DFT results

Formula	Space group	System	Method	r2SCAN superconducting transition temperature at a doping of 0.1 electrons per atom [K]	r2SCAN-based critical temperature for superconductivity in anisotropic theory under n-type doping of 0.1 electrons per atom [K]	r2SCAN electron-phonon coupling constant λ at a doping of 0.1 electrons per atom	Allen-Dynes logarithmic average frequency ωln for n-type doping of 0.1 carriers per atom, calculated with r2SCAN [meV]
La2Te3	Pnma, No. 62	carriers: electrons, per-atom: 0.1	r2SCAN	0.0	0.0	0.24	11.1